Calculated properties

compound  space group  method  result
trigonal LaAuSb  #156  PET-MAD-S 1.6 (machine-learned potential)  unit-cell volume 82.07 Å³; number of atoms in the cell 3
CuAu-ordered GaAs0.5Sb0.5  #115  DFT (PBEsol)  unit cell volume (4 atoms) 102.3 Å³
CuCoCr2Te6  P3m1  r²SCAN+rVV10  unit-cell volume 975.2 Å³; number of formula units Z 4; volume per atom 24.38 Å³
triclinic MgGa2S2Te2  #1  MACE-MPA-0 (machine-learned potential)  unit-cell volume 197.6 Å³; number of formula units Z 1
orthorhombic Ga2O3  #62  DFT (PBEsol)  cell volume (Z = 4) 210.8 Å³; volume per atom 10.54 Å³
cubic Mg7In  #225  hybrid DFT (HSE06)  unit-cell volume 729.4 Å³; number of atoms in the cell 32
tetragonal SrLa2Se2F4  #139  PBEsol+D3(BJ)  unit cell volume (18 atoms) 325.7 Å³
palladinite (PdO)  -  DFT (r2SCAN)  volume of the conventional unit cell 50.04 Å³; number of formula units Z 2; volume per atom 12.51 Å³
monoclinic FeMnSe3  #11  DFT (PBEsol)  unit cell volume (Z = 2) 169.5 Å³; volume per atom 16.95 Å³
tetragonal CuMg2BS4  #82  DFT (r2SCAN)  volume of the conventional unit cell (16 atoms) 288.0 Å³
Zr4W5Mo3  R-3m  DFT (r2SCAN)  unit cell volume (hexagonal axes) 663.1 Å³; number of formula units Z 3
K3OBr  Pm-3m  PET-OMAD-S+D3(BJ) (machine-learned potential)  unit-cell volume (Z = 1) 129.7 Å³; volume per atom 25.93 Å³